KBiTi2O6 (No. 146)
functional: r2SCAN
volume of the unit cell (hexagonal axes): 371.4 Å³
number of atoms in the cell: 30

Na2NbSbO6 (No. 146)
functional: r2SCAN
volume of the unit cell (hexagonal axes): 388.5 Å³
number of atoms in the cell: 30

KHfSe2 (No. 166)
functional: r2SCAN
volume of the unit cell (hexagonal axes, Z = 3): 299.6 Å³

Sc3InN4 (No. 139)
functional: PET-OMAD-S (machine-learned potential)
volume of the unit cell (16 atoms): 184.1 Å³

Li5Zr2 (No. 166)
functional: PET-OMat-S (machine-learned potential)
volume of the unit cell (hexagonal axes): 406.0 Å³
number of atoms in the cell: 21

KLaTi2O6 (Pmm2)
functional: SevenNet-l3i5 (machine-learned potential)
volume of the unit cell: 123.5 Å³
number of formula units Z: 1

MgNb2S6 (No. 12)
functional: MACE-MPA-0 (machine-learned potential)
remark: doubtful: it relaxed to a cell whose proportions differ from the given one's by over 8%
volume of the unit cell (18 atoms): 468.0 Å³

Sc3BiSe2 (No. 71)
functional: r2SCAN
volume of the unit cell: 272.4 Å³
number of formula units Z: 2
volume per atom: 22.70 Å³

Ca(O2)2 (No. 65)
functional: r2SCAN
volume of the unit cell (10 atoms): 136.5 Å³

hollandite-type KIr4O8 (No. 12)
functional: r2SCAN
volume of the unit cell: 325.0 Å³
number of atoms in the cell: 26

Zn4O(AsO4)2 (No. 14)
functional: r2SCANh
volume of the unit cell: 711.6 Å³
number of formula units Z: 4

SrMgAg2Ga2 (P-3m1)
functional: PBEsol
volume of the unit cell (6 atoms): 128.0 Å³